Simulation summary

Formula; Symmetry; Functional; Maximum longitudinal piezoelectric modulus e [C/m2]; Maximum longitudinal piezoelectric coefficient d_33* [pC/N]; Largest piezoelectric shear constant d [pC/N]; Absolute hydrostatic piezoelectric constant d_h [pC/N]; Piezoelectric voltage constant g_33 maximized over crystal orientation [mV m/N]; Largest squared thickness coupling factor [%]
Pr3Si6N11; P4bm; r2SCAN; 1.52; 5.2; 5.4; 5.1; 47.5; 7.2
BaNiC2; Amm2; r2SCAN; 0.25; 3.6; 5.5; 2.8; 20.2; 0.2
Na3Sr3GaAs4; P63mc; r2SCAN+rVV10 and r2SCAN; 0.44; 7.8; 8.8; 0.2; 53.1; 1.8
HgIn4P4S; R3m; r2SCAN+rVV10 and r2SCAN; 0.27; 2.4; 3.1; 1.5; 20.5; 0.5
Mg4CdTe5; P3m1; r2SCAN+rVV10 and r2SCAN; 0.24; 6.6; 9.9; 0.1; 90.8; 1.3
Hf3SnO8; P2; r2SCAN; 0.36; 2.3; 7.3; 0.6; 13.6; 0.2
sodalite-type Ca4Al6O12Te; -; r2SCAN; 0.63; 7.9; 13.8; 0.0; 96.2; 3.5
SiPN3; P21; r2SCAN; 0.43; 2.1; 4.4; 0.9; 30.6; 0.9